{"formula": "LiAlS2O8", "sg": "C2/m, monoclinic", "xc": "G0W0 with the Bethe-Salpeter equation (from r²SCAN)", "lowest G₀W₀-BSE excitation energy at Q = 0 [eV]": 8.77, "theoretical E_b of the optical-gap exciton [eV]": 1.36}